Computed values

TbEr(PO₄)₂ in I4̄m2 by r2SCAN => effective mass of holes in the a–b plane 2.4 mₑ, hole effective mass along [001] 8.3 mₑ